MgZnSe2 (space group Pna21), Mg vacancy, in the growth that favours it most
functional: r2SCAN+rVV10 with HSE06 band edges
formation energy (charge +2, Fermi level at VBM): 1.03 eV
formation energy (charge -1, Fermi level at VBM): 2.92 eV
formation energy (charge -2, Fermi level at VBM): 4.49 eV

zinc-blende GeSi, cadmium atom occupying a germanium lattice site, under the most favorable growth conditions for the defect
functional: r2SCAN with HSE06 band edges
formation energy (charge 0, Fermi level at VBM): 2.42 eV
formation energy (charge -1, Fermi level at VBM): 2.79 eV
formation energy (charge -2, Fermi level at VBM): 3.63 eV